Calculated properties

We ran PET-OMat-S (machine-learned potential) on Mg₂ZnO₃ (P4/nmm, no. 129) (-1.5% uniaxial strain along [100]) and found that its E_strain is 1.820 meV atom⁻¹ and its uniaxial stress σ (positive in tension) is -3.976 GPa.

When ordered In₀.₅Al₀.₅N (R-3m, no. 166) (+1.6% biaxial strain in the (11-20) plane) is calculated with PET-MAD-S 1.6+D3(BJ) (machine-learned potential), the E_strain is 7.708 meV atom⁻¹ and the average in-plane stress (σ_xx + σ_yy)/2 (tensile > 0) is 7.276 GPa.

When ordered Mg₀.₅Zn₀.₅O (P3m1, no. 156) (+2% biaxial strain in the (0001) plane, other dimensions held) is calculated with DFT-r2SCAN, the E_strain is 9.047 meV atom⁻¹ and the average in-plane stress (σ_xx + σ_yy)/2 (tensile > 0) is 6.021 GPa.

We ran SevenNet-0 (machine-learned potential) on HfAl2F8 (C2/m) (+2% biaxial strain in the (010) plane, other dimensions held) and found that its E_strain is 4.860 meV atom⁻¹ and its average in-plane stress (σ_xx + σ_yy)/2 (tensile > 0) is 2.652 GPa.

We ran vdW-DF on CS2 (P42/mnm) (+1.5% biaxial strain in the (001) plane) and found that its E_strain is 0.346 meV atom⁻¹ and its average in-plane stress (σ_xx + σ_yy)/2 (tensile > 0) is 0.122 GPa.

We ran DFT-r2SCAN on Sc4N2Te3 (Pnma) (-3% uniaxial strain along [100]) and found that its E_strain is 5.760 meV atom⁻¹ and its uniaxial stress σ (positive in tension) is -2.703 GPa.

We ran DFT-r2SCAN on MgCd2HgSe4 (I-42m) (+2.4% biaxial strain in the (001) plane) and found that its E_strain is 4.049 meV atom⁻¹ and its average in-plane stress (σ_xx + σ_yy)/2 (tensile > 0) is 0.936 GPa.

We ran HSEsol on Cu₂ZnSi₂ (C2/m, no. 12) (+2% biaxial strain in the (001) plane) (remark: doubtful) and found that its E_strain is 6.330 meV atom⁻¹.

When ZrFeRhGa (F-43m, no. 216) (+1.5% biaxial strain in the (001) plane, other dimensions held) is calculated with HSEsol, the E_strain is 9.290 meV atom⁻¹ and the average in-plane stress (σ_xx + σ_yy)/2 (tensile > 0) is 6.782 GPa.

We ran r2SCAN+rVV10 on WO₂Cl₂ (tungsten dichloride dioxide) (Pmc2₁, no. 26) (-3% biaxial strain in the (100) plane, other dimensions held) and found that its E_strain is 25.19 meV atom⁻¹ and its average in-plane stress (σ_xx + σ_yy)/2 (tensile > 0) is -6.573 GPa.

We ran PET-OMat-S (machine-learned potential) on ordered In₂.₅Al₀.₅N₂P (P3m1, no. 156) (-2% uniaxial strain along [11-20]) and found that its E_strain is 1.918 meV atom⁻¹ and its uniaxial stress σ (positive in tension) is -1.629 GPa.

When ordered Mg₀.₅Zn₀.₅S (P-4m2, no. 115) (+1.5% biaxial strain in the (001) plane) is calculated with DFT-PBEsol, the E_strain is 1.905 meV atom⁻¹ and the average in-plane stress (σ_xx + σ_yy)/2 (tensile > 0) is 0.971 GPa.

We ran TM on ordered Al₀.₇₅In₀.₂₅Se (Pm-3m, no. 221) (+0.8% uniaxial strain along [110]) and found that its E_strain is 0.147 meV atom⁻¹ and its uniaxial stress σ (positive in tension) is 0.233 GPa.

We ran GFN1-xTB (tight binding) on pyrite-type SiN₂ (+1% uniaxial strain along [110]) and found that its E_strain is 1.493 meV atom⁻¹ and its uniaxial stress σ (positive in tension) is 6.167 GPa.

We ran PET-OMat-S (machine-learned potential) on Cr₃WTi₂C₆ (C2/m, no. 12) (-4.5% uniaxial strain along [010], other dimensions held) and found that its E_strain is 29.13 meV atom⁻¹ and its uniaxial stress σ (positive in tension) is -22.94 GPa.

We ran mBEEF on Cd2SnSiP4 (I-4) (+2.4% biaxial strain in the (110) plane) and found that its E_strain is 11.07 meV atom⁻¹ and its average in-plane stress (σ_xx + σ_yy)/2 (tensile > 0) is 3.178 GPa.

We ran SevenNet-0+D3(BJ) (machine-learned potential) on pyrophyllite dehydroxylate (Al₂Si₄O₁₁) (+2.25% biaxial strain in the (001) plane, other dimensions held) and found that its E_strain is 12.25 meV atom⁻¹ and its average in-plane stress (σ_xx + σ_yy)/2 (tensile > 0) is 6.787 GPa.

We ran MACE-MPA-0 (machine-learned potential) on MnTiCl6 (R-3) (+1.12% shear strain between [11-20] and [0001]) and found that its E_strain is 0.175 meV atom⁻¹ and its shear stress σ_s is 0.208 GPa.

When Ba₃Au₂Zn₂As₄ (P-3m1, no. 164) (+1.5% uniaxial strain along [1-100]) is calculated with BEEF-vdW, the E_strain is 1.195 meV atom⁻¹ and the uniaxial stress σ (positive in tension) is 1.021 GPa.

When Ti₃Cu₄ (I4/mmm, no. 139) (+2% biaxial strain in the (001) plane) is calculated with EAM (force field), the E_strain is 2.463 meV atom⁻¹ and the average in-plane stress (σ_xx + σ_yy)/2 (tensile > 0) is 1.413 GPa.

We ran rigid-ion Morse (force field) on Mg₂GeO₄ (magnesium orthogermanate) (I-42d, no. 122) (+3% biaxial strain in the (001) plane, other dimensions held) and found that its E_strain is 13.54 meV atom⁻¹ and its average in-plane stress (σ_xx + σ_yy)/2 (tensile > 0) is 5.585 GPa.

We ran PET-OMat-S+D3(BJ) (machine-learned potential) on TeSe3O8 (Ama2) (-3% uniaxial strain along [010], other dimensions held) and found that its E_strain is 1.734 meV atom⁻¹ and its uniaxial stress σ (positive in tension) is -1.276 GPa.

We ran GFN1-xTB (tight binding) on rock-salt lead telluride (Fm-3m, no. 225) (+2.25% uniaxial strain along [110]) and found that its E_strain is 2.524 meV atom⁻¹ and its uniaxial stress σ (positive in tension) is 1.211 GPa.

When Na₂TaBiO₆ (R3, no. 146) (+1.6% biaxial strain in the (0001) plane) is calculated with DFT-PBEsol, the E_strain is 4.592 meV atom⁻¹ and the average in-plane stress (σ_xx + σ_yy)/2 (tensile > 0) is 3.719 GPa.